crystal  space group  functional  remark  net magnetization [μB per atom]
fergusonite gadolinium niobate  -  r²SCAN  -  0.00
Cu₅Ni₄  I4/mmm  r²SCAN  -  0.00
Al₆O₁₃Sr₄  I4̄3m  r²SCAN  -  0.00
Fe₅GeZr  P4/nmm  r²SCAN  the magnetic order is undecided  1.89
PPdTi  Pnma  r²SCAN  -  0.27
La₆S₈Y  Fm3̄m  r2SCAN+rVV10  -  0.00
CdReF6  R-3  r²SCAN  -  0.00
BF₅Ni  C2/c  r2SCAN+U  -  0.00
Fe3BeSi2  P-3m1  r²SCAN  -  0.16
CsGe₄Sr₃  Pmmn  r²SCAN  -  0.00
Si₃Zr₅  I4/mcm  r²SCAN  -  0.00
CuGe₂O₇Sr₂  P4̄2₁m  GGA-PBEsol  -  0.08